Computed values

Formula & Symmetry & Functional & Remark & Result \\
\hline
HgZn4S3Se2 & Imm2 & PET-OMat-S (machine-learned potential) & - & unit-cell volume 455.6 Å³; number of formula units Z 2 \\
BaSrPb$_{2}$Sb$_{2}$O & Imm2 & LDA & - & unit-cell volume 400.0 Å³; number of formula units Z 2 \\
CsLaP$_{4}$O$_{12}$ & P2$_{1}$ & PBEsol & - & unit-cell volume 591.1 Å³; number of atoms in the cell 36; volume per atom 16.42 Å³ \\
Pd$_{3}$Ga & P6$_{3}$/mmc & r2SCAN & - & unit-cell volume (8 atoms) 117.5 Å³; volume per atom 14.68 Å³ \\
GdB$_{6}$ & Pm$\bar{3}$m & MACE-MPA-0 (machine-learned potential) & - & unit-cell volume 69.74 Å³; number of formula units Z 1 \\
HfTaNb$_{2}$W$_{4}$ & C2/m & PET-OMat-S (machine-learned potential) & - & unit-cell volume (16 atoms) 278.3 Å³ \\
Y$_{3}$HfO & Pm$\bar{3}$m & AM05 & - & unit-cell volume 107.9 Å³; number of atoms in the cell 5; volume per atom 21.57 Å³ \\
CdAg$_{2}$Ce & Fm$\bar{3}$m & PBEsol & - & unit-cell volume 341.1 Å³; number of atoms in the cell 16 \\
Ca2HfZrGe2O10 & P-1 & HSE06 & doubtful: the cells may differ in a second way, such as a distortion that only some of them made, so their differences needn't come from the stated change & unit-cell volume 212.9 Å³; number of formula units Z 1 \\
Pd$_{5}$Cu & P$\bar{6}$2m & HSE06 & - & unit-cell volume 87.58 Å³; number of atoms in the cell 6 \\
Sr9Bi2Te6 & P21/c & r2SCAN+rVV10 & - & unit-cell volume 2624 Å³; number of formula units Z 4; volume per atom 38.59 Å³ \\
Mg$_{4}$NbPN$_{6}$ & Cm & PBEsol & - & unit-cell volume (Z = 2) 289.2 Å³; volume per atom 12.05 Å³ \\
B2 CoFe & - & EAM (force field) & - & unit-cell volume (2 atoms) 22.74 Å³ \\
La2SnSe4 & C2/m & optB88-vdW & - & unit-cell volume 468.8 Å³; number of atoms in the cell 14; volume per atom 33.48 Å³ \\
Ni$_{2}$AgPb & P4/mmm & MACE-MPA-0 (machine-learned potential) & - & unit-cell volume 62.92 Å³; number of formula units Z 1 \\
YCl$_{3}$ & P6$_{3}$/mmc & HSE06+D3 & - & unit-cell volume 246.6 Å³; number of atoms in the cell 8 \\
LaYRu$_{6}$B$_{4}$ & P6/mmm & PET-OMAD-S (machine-learned potential) & - & unit-cell volume (Z = 1) 157.1 Å³ \\
RaO$_{10}$ & P4/mmm & rev-vdW-DF2 & - & unit-cell volume (11 atoms) 202.7 Å³ \\
Ga$_{2}$Se$_{3}$ & I4$_{1}$md & HSE06 & - & unit-cell volume (Z = 4) 570.7 Å³; volume per atom 28.54 Å³ \\
Mg2Ge3 & C2/m & optB86b-vdW & - & unit-cell volume (10 atoms) 196.0 Å³ \\
HgAl4 & P21/m & r2SCAN & - & unit-cell volume 539.4 Å³; number of atoms in the cell 30 \\
Yb$_{2}$Ni$_{4}$As$_{3}$P & Amm2 & r2SCAN & - & unit-cell volume 307.1 Å³; number of atoms in the cell 20; volume per atom 15.36 Å³ \\
BaIrNiAg & R3m & PBEsol & - & unit-cell volume (hexagonal axes, 12 atoms) 262.3 Å³ \\
LiCaAuGe & F-43m & PBEsol & - & unit-cell volume 289.4 Å³; number of atoms in the cell 16 \\
CaPbSeO$_{6}$ & P312 & r2SCAN & - & unit-cell volume (Z = 1) 119.4 Å³ \\
CaMgRh$_{2}$Si$_{2}$ & P$\bar{3}$m1 & r2SCAN & - & unit-cell volume 105.5 Å³; number of formula units Z 1 \\
Ru$_{2}$USi$_{2}$ & I4/mmm & LDA+U & not the ground state & unit-cell volume 156.0 Å³; number of atoms in the cell 10 \\
CsSr2NpO6 & R3m & r2SCAN & - & unit-cell volume (hexagonal axes, 30 atoms) 533.4 Å³ \\
RbZnSeH & R-3m & LDA & - & unit-cell volume (hexagonal axes, Z = 6) 508.4 Å³ \\
NbV2Ga & P42/mmc & r2SCAN & - & unit-cell volume (8 atoms) 122.9 Å³ \\
HgI2 & Cmc21 & rev-vdW-DF2 & - & unit-cell volume (12 atoms) 473.5 Å³ \\
WAgNi4 & F-43m & optB88-vdW & - & unit-cell volume 298.5 Å³; number of formula units Z 4 \\